ScRu2Ge2 (space group I4/mmm) by DFT (r2SCAN) => DOS at E<sub>F</sub> 0.51 per eV per atom
ZnAu<sub>2</sub>O<sub>4</sub> (space group I4<sub>1</sub>/a) by r2SCAN with spin–orbit coupling => σ<sub>aa</sub>/τ at zero doping and T = 900 K 0.0017 ×10¹⁸ per Ω m s, undoped electrical conductivity over relaxation time along the c axis at 900 K 0.00043 ×10¹⁸ per Ω m s
Mn<sub>7</sub>O<sub>12</sub> (space group Im-3) by r2SCAN+U => stiffness coefficient c<sub>11</sub> 324 GPa, stiffness coefficient c<sub>12</sub> 148 GPa, stiffness coefficient c<sub>44</sub> 91.3 GPa
Gd<sub>2</sub>AsO<sub>5</sub> (space group P-1), temperature: 300 by Boltzmann equation in the hybrid HSE06 => phonon ⟨Γ/ω⟩ at 300 K (HSE06, BTE) 2.82 %, κ<sub>C</sub>/(κ<sub>P</sub> + κ<sub>C</sub>) at 300 K (phonon BTE, HSE06) 21.83 %
MnV<sub>4</sub>Se<sub>8</sub> (space group F-43m) by DFT (r2SCAN) => calculated smallest valence-to-conduction band separation at the same k-point 0.38 eV
PtAgSn<sub>6</sub> (space group R-3) by PET-OMat-S (machine-learned potential) => lowest zone-center optical phonon frequency (negative if imaginary) 39.37 cm-1
GaAl4As5 (space group I-4m2), +2% uniaxial strain along [110] by DFT-PBEsol => harmonic mean of the directional hole effective masses 0.201 m_0, elastic strain energy 2.092 meV atom⁻¹, σ<sub>uniaxial</sub> (tensile > 0) 1.518 GPa
Ca<sub>2</sub>PtAu(010) slab (space group P2<sub>1</sub>/m), 4.4 Å film by DFT (r2SCAN) => mean nearest-neighbor separation 2.800 Å, slab thickness between the outermost nuclei 2.351 Å, minimum nearest-neighbour distance 2.790 Å